Cu$_{3}$Sn; r2SCAN meta-GGA; volume change on formation from the elements: -9.40 %; formation energy: -0.744 kJ/mol; energy above the convex hull of competing phases: 9.2 kJ/mol; Young's modulus of elasticity: 129 GPa; bulk modulus B: 125 GPa; elastic shear modulus: 49 GPa
Sn-doped CuGa$_{2}$ (Sn on 7/14 Ga sites); r2SCAN meta-GGA (remark: it fails the test of stability); volume change on formation from the elements: -2.51 %; formation energy: 0.0227 eV/atom; energy above the convex hull of competing phases: 0.087 eV/atom
NiIn with zinc occupying 1 out of 12 nickel sites and aluminum occupying 1 out of 12 indium sites; r2SCAN meta-GGA; volume change on formation from the elements: -6.29 %; formation energy: -0.227 eV/atom; energy above the convex hull of competing phases: 0.036 eV/atom
Cu-doped Pd$_{2}$Sn (Cu on 6/16 Pd sites); r2SCAN meta-GGA (remark: it fails the test of stability); volume change on formation from the elements: -10.99 %; formation energy: -0.3398 eV/atom; energy above the convex hull of competing phases: 0.0921 eV/atom
CoSn$_{2}$; r2SCAN meta-GGA; volume change on formation from the elements: -17.8 %; formation energy: 7.44 kJ/mol; energy above the convex hull of competing phases: 9.9 kJ/mol; Young's modulus of elasticity: 160 GPa; bulk modulus B: 116 GPa; elastic shear modulus: 63 GPa
CuSn; r2SCAN meta-GGA; volume change on formation from the elements: -4.72 %; formation energy: -10.00 kJ/mol; energy above the convex hull of competing phases: -3.2 kJ/mol; Young's modulus of elasticity: 108 GPa; bulk modulus B: 89 GPa; elastic shear modulus: 42 GPa
Ga-doped Cu$_{7}$In$_{3}$ (Ga on 2/12 In sites); r2SCAN meta-GGA; volume change on formation from the elements: -9.45 %; formation energy: -0.0482 eV/atom; energy above the convex hull of competing phases: 0.0025 eV/atom
Ag2Ga with Zn on 4 of 18 Ag sites; r2SCAN meta-GGA; volume change on formation from the elements: -5.89 %; formation energy: 0.0188 eV/atom; energy above the convex hull of competing phases: 0.034 eV/atom
Ag$_{3}$Sn with iron occupying 4 out of 18 silver sites and bismuth occupying 1 out of 6 tin sites; r2SCAN meta-GGA (remark: it fails the test of stability); volume change on formation from the elements: -5.45 %; formation energy: 0.122 eV/atom; energy above the convex hull of competing phases: 0.13 eV/atom
AuZn$_{3}$ with palladium occupying 3 out of 8 gold sites and bismuth occupying 12 out of 24 zinc sites; r2SCAN meta-GGA (remark: it fails the test of stability); volume change on formation from the elements: -2.06 %; formation energy: -0.0562 eV/atom; energy above the convex hull of competing phases: 0.1430 eV/atom
Pd-doped Pt$_{2}$Al$_{3}$ (Pd on 1/8 Pt sites); r2SCAN meta-GGA; volume change on formation from the elements: 1.84 %; formation energy: -1.05 eV/atom; energy above the convex hull of competing phases: 0.00101 eV/atom
Zn-doped Ni$_{5}$Al$_{3}$ (Zn on 1/9 Al sites); r2SCAN meta-GGA; volume change on formation from the elements: -9.35 %; formation energy: -0.527 eV/atom; energy above the convex hull of competing phases: -0.0042 eV/atom